Simulation summary

Compound; Space group; Method; Result; expt.
rhombohedral CdSe₂Sn; R-3m; GGA-PBEsol; "crystallographic density Dx 6.63 g/cm^3; DOS at the Fermi level 0.08 per eV per atom"; -
rhombohedral Mg₃O₆Se; R-3; r2SCAN meta-GGA; "crystallographic density Dx 4.04 g/cm^3; energy above the lowest-energy combination of other phases 14 meV/atom; cohesive energy per atom 4.59 eV atom⁻¹"; -
cubic Al₅Cu₃; F-43m; r2SCAN meta-GGA; "crystallographic density Dx 4.33 g/cm^3; cohesive energy per atom 3.88 eV atom⁻¹; DOS at the Fermi level 0.273 per eV per atom"; -
PbReO4Cl; Pmn21; r2SCAN meta-GGA; "crystallographic density Dx 6.71 g/cm^3; energy above the lowest-energy combination of other phases -7 meV/atom; cohesive energy per atom 4.97 eV atom⁻¹"; -
tetragonal Au₂CrO₄; I4₁/amd; GGA-PBE; "crystallographic density Dx 6.78 g/cm^3; energy above the lowest-energy combination of other phases 16 meV/atom; cohesive energy per atom 4.19 eV atom⁻¹"; -
KCu3S2; P-3m1; r2SCAN+rVV10; "crystallographic density Dx 3.64 g/cm^3; energy above the lowest-energy combination of other phases 25 meV/atom; cohesive energy per atom 3.81 eV atom⁻¹"; KCu3S2 (CsAg3S2 type, C2/m): density 4.46 g/cm³ (X-ray density, X-ray diffraction)
rhombohedral CdF₆Zn₂; R-3; r2SCAN+rVV10; "crystallographic density Dx 5.30 g/cm^3; energy above the lowest-energy combination of other phases 125 meV/atom; cohesive energy per atom 3.58 eV atom⁻¹"; -
tetragonal BaMo₂NdO₆; P4/mmm; GGA-PBE; "crystallographic density Dx 7.17 g/cm^3; energy above the lowest-energy combination of other phases 212 meV/atom; DOS at the Fermi level 0.38 per eV per atom"; -